Calculated properties

AlInNb$_2$O$_8$ (Cm)
functional: r2SCAN meta-GGA
average nearest-neighbor distance around Al (CN = 6): 1.964 Å
average nearest-neighbor distance around In (CN = 6): 2.124 Å